Computed values

Task: estimate the DFT (r2SCAN) result for langasite-type La3Ga5ZrO14.
Answer: mean Bader basin volume (La) 18.9 Å³, mean Bader basin volume (Ga) 8.4 Å³, mean Bader basin volume (Zr) 10.0 Å³ and mean Bader basin volume (O) 14.3 Å³